Ba3Ca3As4P2 [P-62m] / r2SCAN+rVV10 / root-mean-square displacement of phosphorus along the c axis at 298 K: 0.104 Å / r.m.s. amplitude of thermal vibration of P transverse to the c-axis at T = 298 K: 0.112 Å
ordered Sr0.8Ca0.2Te [I4/mmm, tetragonal] / r2SCAN+rVV10 / root-mean-square displacement of strontium along the c axis at 298 K: 0.108 Å / r.m.s. amplitude of thermal vibration of Sr transverse to the c-axis at T = 298 K: 0.105 Å / root-mean-square displacement of calcium along the c axis at 298 K: 0.110 Å / r.m.s. amplitude of thermal vibration of Ca transverse to the c-axis at T = 298 K: 0.126 Å / root-mean-square displacement of tellurium along the c axis at 298 K: 0.103 Å / r.m.s. amplitude of thermal vibration of Te transverse to the c-axis at T = 298 K: 0.105 Å
LaSi3N5 [P212121] / r²SCAN / rms vibrational amplitude of N in the a direction at 298 K: 0.068 Å / RMS atomic displacement (N, b axis, 298 K): 0.070 Å / root-mean-square displacement of nitrogen along the c axis at 298 K: 0.073 Å
PtP2O6F2 [P-3, trigonal] / r2SCAN+rVV10 / root-mean-square displacement of platinum along the c axis at 298 K: 0.089 Å / r.m.s. amplitude of thermal vibration of Pt transverse to the c-axis at T = 298 K: 0.061 Å / root-mean-square displacement of phosphorus along the c axis at 298 K: 0.090 Å / r.m.s. amplitude of thermal vibration of P transverse to the c-axis at T = 298 K: 0.070 Å / root-mean-square displacement of oxygen along the c axis at 298 K: 0.124 Å / r.m.s. amplitude of thermal vibration of O transverse to the c-axis at T = 298 K: 0.085 Å
Sr2SnS3F2 [Pnma, orthorhombic] / r²SCAN / rms vibrational amplitude of Sr in the a direction at 298 K: 0.093 Å / RMS atomic displacement (Sr, b axis, 298 K): 0.100 Å / root-mean-square displacement of strontium along the c axis at 298 K: 0.092 Å / rms vibrational amplitude of Sn in the a direction at 298 K: 0.098 Å / RMS atomic displacement (Sn, b axis, 298 K): 0.084 Å / root-mean-square displacement of tin along the c axis at 298 K: 0.105 Å
Na2GeO3 [Cmc21, orthorhombic] / r²SCAN / rms vibrational amplitude of Na in the a direction at 298 K: 0.109 Å / RMS atomic displacement (Na, b axis, 298 K): 0.113 Å / root-mean-square displacement of sodium along the c axis at 298 K: 0.114 Å / rms vibrational amplitude of Ge in the a direction at 298 K: 0.082 Å / RMS atomic displacement (Ge, b axis, 298 K): 0.079 Å / root-mean-square displacement of germanium along the c axis at 298 K: 0.075 Å
TiWO4 [P2/m, monoclinic] / r2SCAN+U / rms vibrational amplitude of Ti in the a direction at 298 K: 0.082 Å / RMS atomic displacement (Ti, b axis, 298 K): 0.072 Å / root-mean-square displacement of titanium along the c axis at 298 K: 0.083 Å / rms vibrational amplitude of W in the a direction at 298 K: 0.055 Å / RMS atomic displacement (W, b axis, 298 K): 0.065 Å / root-mean-square displacement of tungsten along the c axis at 298 K: 0.054 Å
BeCdSn2As4 [I-4] / r2SCAN+rVV10 / root-mean-square displacement of beryllium along the c axis at 298 K: 0.108 Å / r.m.s. amplitude of thermal vibration of Be transverse to the c-axis at T = 298 K: 0.110 Å / root-mean-square displacement of cadmium along the c axis at 298 K: 0.117 Å / r.m.s. amplitude of thermal vibration of Cd transverse to the c-axis at T = 298 K: 0.117 Å / root-mean-square displacement of tin along the c axis at 298 K: 0.095 Å / r.m.s. amplitude of thermal vibration of Sn transverse to the c-axis at T = 298 K: 0.099 Å
Mn2VO5 [C2/c] / r2SCAN+U / rms vibrational amplitude of Mn in the a direction at 298 K: 0.072 Å / RMS atomic displacement (Mn, b axis, 298 K): 0.077 Å / root-mean-square displacement of manganese along the c axis at 298 K: 0.089 Å / rms vibrational amplitude of V in the a direction at 298 K: 0.063 Å / RMS atomic displacement (V, b axis, 298 K): 0.066 Å / root-mean-square displacement of vanadium along the c axis at 298 K: 0.071 Å
ScFe6Ga6 [Immm, orthorhombic] / r²SCAN / rms vibrational amplitude of Ga in the a direction at 298 K: 0.083 Å / RMS atomic displacement (Ga, b axis, 298 K): 0.078 Å / root-mean-square displacement of gallium along the c axis at 298 K: 0.083 Å
Li2GeF6 [P321] / r²SCAN / root-mean-square displacement of lithium along the c axis at 298 K: 0.135 Å / r.m.s. amplitude of thermal vibration of Li transverse to the c-axis at T = 298 K: 0.129 Å / root-mean-square displacement of germanium along the c axis at 298 K: 0.090 Å / r.m.s. amplitude of thermal vibration of Ge transverse to the c-axis at T = 298 K: 0.081 Å / root-mean-square displacement of fluorine along the c axis at 298 K: 0.113 Å / r.m.s. amplitude of thermal vibration of F transverse to the c-axis at T = 298 K: 0.107 Å
CrN [Cmcm, orthorhombic] / r²SCAN / rms vibrational amplitude of Cr in the a direction at 298 K: 0.052 Å / RMS atomic displacement (Cr, b axis, 298 K): 0.050 Å / root-mean-square displacement of chromium along the c axis at 298 K: 0.049 Å / rms vibrational amplitude of N in the a direction at 298 K: 0.056 Å / RMS atomic displacement (N, b axis, 298 K): 0.055 Å / root-mean-square displacement of nitrogen along the c axis at 298 K: 0.057 Å
Mn2(AsO4)(OH) [Pnnm] / r2SCAN+U / rms vibrational amplitude of As in the a direction at 298 K: 0.082 Å / RMS atomic displacement (As, b axis, 298 K): 0.071 Å / root-mean-square displacement of arsenic along the c axis at 298 K: 0.082 Å / rms vibrational amplitude of O in the a direction at 298 K: 0.108 Å / RMS atomic displacement (O, b axis, 298 K): 0.103 Å / root-mean-square displacement of oxygen along the c axis at 298 K: 0.116 Å
HgZnTe2 [P-4m2] / r2SCAN+rVV10 / root-mean-square displacement of mercury along the c axis at 298 K: 0.168 Å / r.m.s. amplitude of thermal vibration of Hg transverse to the c-axis at T = 298 K: 0.175 Å / root-mean-square displacement of zinc along the c axis at 298 K: 0.140 Å / r.m.s. amplitude of thermal vibration of Zn transverse to the c-axis at T = 298 K: 0.141 Å / root-mean-square displacement of tellurium along the c axis at 298 K: 0.124 Å / r.m.s. amplitude of thermal vibration of Te transverse to the c-axis at T = 298 K: 0.128 Å
low-temperature monoclinic BiPO4 / r²SCAN / rms vibrational amplitude of Bi in the a direction at 298 K: 0.086 Å / RMS atomic displacement (Bi, b axis, 298 K): 0.089 Å / root-mean-square displacement of bismuth along the c axis at 298 K: 0.097 Å / rms vibrational amplitude of P in the a direction at 298 K: 0.067 Å / RMS atomic displacement (P, b axis, 298 K): 0.070 Å / root-mean-square displacement of phosphorus along the c axis at 298 K: 0.069 Å
Ba3YIrO6 [R-3c] / r²SCAN / root-mean-square displacement of oxygen along the c axis at 298 K: 0.079 Å / r.m.s. amplitude of thermal vibration of O transverse to the c-axis at T = 298 K: 0.088 Å
PrRuSi2 [P21/m, monoclinic] / r²SCAN / rms vibrational amplitude of Si in the a direction at 298 K: 0.075 Å / RMS atomic displacement (Si, b axis, 298 K): 0.072 Å / root-mean-square displacement of silicon along the c axis at 298 K: 0.072 Å
AgMg2F5 [Cmcm, orthorhombic] / r²SCAN / rms vibrational amplitude of Ag in the a direction at 298 K: 0.095 Å / RMS atomic displacement (Ag, b axis, 298 K): 0.146 Å / root-mean-square displacement of silver along the c axis at 298 K: 0.137 Å / rms vibrational amplitude of Mg in the a direction at 298 K: 0.082 Å / RMS atomic displacement (Mg, b axis, 298 K): 0.093 Å / root-mean-square displacement of magnesium along the c axis at 298 K: 0.088 Å
MgAlB14 [Imma] / r²SCAN / rms vibrational amplitude of Mg in the a direction at 298 K: 0.159 Å / RMS atomic displacement (Mg, b axis, 298 K): 0.107 Å / root-mean-square displacement of magnesium along the c axis at 298 K: 0.082 Å / rms vibrational amplitude of Al in the a direction at 298 K: 0.061 Å / RMS atomic displacement (Al, b axis, 298 K): 0.061 Å / root-mean-square displacement of aluminum along the c axis at 298 K: 0.083 Å
Cs2KBP2 [C2/m, monoclinic] / r2SCAN+rVV10 / rms vibrational amplitude of Cs in the a direction at 298 K: 0.208 Å / RMS atomic displacement (Cs, b axis, 298 K): 0.167 Å / root-mean-square displacement of cesium along the c axis at 298 K: 0.182 Å / rms vibrational amplitude of K in the a direction at 298 K: 0.204 Å / RMS atomic displacement (K, b axis, 298 K): 0.179 Å / root-mean-square displacement of potassium along the c axis at 298 K: 0.206 Å
CaMn(SeO4)2 [I-4m2, tetragonal] / r2SCAN+U / root-mean-square displacement of oxygen along the c axis at 298 K: 0.104 Å / r.m.s. amplitude of thermal vibration of O transverse to the c-axis at T = 298 K: 0.128 Å
MnI2 [P-3m1, trigonal] / r2SCAN+U+rVV10 / root-mean-square displacement of manganese along the c axis at 298 K: 0.166 Å / r.m.s. amplitude of thermal vibration of Mn transverse to the c-axis at T = 298 K: 0.130 Å / root-mean-square displacement of iodine along the c axis at 298 K: 0.139 Å / r.m.s. amplitude of thermal vibration of I transverse to the c-axis at T = 298 K: 0.127 Å
Y2TeO6 [P21/c, monoclinic] / r²SCAN / rms vibrational amplitude of O in the a direction at 298 K: 0.084 Å / RMS atomic displacement (O, b axis, 298 K): 0.082 Å / root-mean-square displacement of oxygen along the c axis at 298 K: 0.092 Å
SrCrP2O7 [P21/c] / r2SCAN+U / rms vibrational amplitude of P in the a direction at 298 K: 0.076 Å / RMS atomic displacement (P, b axis, 298 K): 0.073 Å / root-mean-square displacement of phosphorus along the c axis at 298 K: 0.071 Å / rms vibrational amplitude of O in the a direction at 298 K: 0.100 Å / RMS atomic displacement (O, b axis, 298 K): 0.095 Å / root-mean-square displacement of oxygen along the c axis at 298 K: 0.093 Å
RbLi6(BO3)2F [Pnma, orthorhombic] / r²SCAN / rms vibrational amplitude of F in the a direction at 298 K: 0.139 Å / RMS atomic displacement (F, b axis, 298 K): 0.097 Å / root-mean-square displacement of fluorine along the c axis at 298 K: 0.183 Å
LaAg3(CN)6·3H2O [P63/mcm, hexagonal] / r2SCAN+rVV10 / root-mean-square displacement of oxygen along the c axis at 298 K: 0.135 Å / r.m.s. amplitude of thermal vibration of O transverse to the c-axis at T = 298 K: 0.241 Å / root-mean-square displacement of nitrogen along the c axis at 298 K: 0.122 Å / r.m.s. amplitude of thermal vibration of N transverse to the c-axis at T = 298 K: 0.176 Å / root-mean-square displacement of hydrogen along the c axis at 298 K: 0.175 Å / r.m.s. amplitude of thermal vibration of H transverse to the c-axis at T = 298 K: 0.260 Å
Cs2Zr(IO3)6 [R-3] / r²SCAN / root-mean-square displacement of oxygen along the c axis at 298 K: 0.142 Å / r.m.s. amplitude of thermal vibration of O transverse to the c-axis at T = 298 K: 0.144 Å
LaS2 [Pnma, orthorhombic] / r²SCAN / rms vibrational amplitude of La in the a direction at 298 K: 0.080 Å / RMS atomic displacement (La, b axis, 298 K): 0.085 Å / root-mean-square displacement of lanthanum along the c axis at 298 K: 0.083 Å / rms vibrational amplitude of S in the a direction at 298 K: 0.091 Å / RMS atomic displacement (S, b axis, 298 K): 0.088 Å / root-mean-square displacement of sulfur along the c axis at 298 K: 0.095 Å
AgAuS4 [P2/c, monoclinic] / r²SCAN / rms vibrational amplitude of Ag in the a direction at 298 K: 0.144 Å / RMS atomic displacement (Ag, b axis, 298 K): 0.174 Å / root-mean-square displacement of silver along the c axis at 298 K: 0.159 Å / rms vibrational amplitude of Au in the a direction at 298 K: 0.092 Å / RMS atomic displacement (Au, b axis, 298 K): 0.114 Å / root-mean-square displacement of gold along the c axis at 298 K: 0.088 Å
Ba4Gd2Cd3S10 [Cmc21, orthorhombic] / r2SCAN+rVV10 / rms vibrational amplitude of Cd in the a direction at 298 K: 0.108 Å / RMS atomic displacement (Cd, b axis, 298 K): 0.144 Å / root-mean-square displacement of cadmium along the c axis at 298 K: 0.118 Å / rms vibrational amplitude of S in the a direction at 298 K: 0.097 Å / RMS atomic displacement (S, b axis, 298 K): 0.106 Å / root-mean-square displacement of sulfur along the c axis at 298 K: 0.106 Å
C4H4BrCsN2O3 [P21/c, monoclinic] / r2SCAN+rVV10 / rms vibrational amplitude of H in the a direction at 298 K: 0.196 Å / RMS atomic displacement (H, b axis, 298 K): 0.203 Å / root-mean-square displacement of hydrogen along the c axis at 298 K: 0.206 Å / rms vibrational amplitude of Br in the a direction at 298 K: 0.167 Å / RMS atomic displacement (Br, b axis, 298 K): 0.159 Å / root-mean-square displacement of bromine along the c axis at 298 K: 0.163 Å
MgZrNi2Sb2 [I-42d, tetragonal] / r²SCAN / root-mean-square displacement of magnesium along the c axis at 298 K: 0.087 Å / r.m.s. amplitude of thermal vibration of Mg transverse to the c-axis at T = 298 K: 0.091 Å / root-mean-square displacement of zirconium along the c axis at 298 K: 0.064 Å / r.m.s. amplitude of thermal vibration of Zr transverse to the c-axis at T = 298 K: 0.063 Å / root-mean-square displacement of nickel along the c axis at 298 K: 0.072 Å / r.m.s. amplitude of thermal vibration of Ni transverse to the c-axis at T = 298 K: 0.072 Å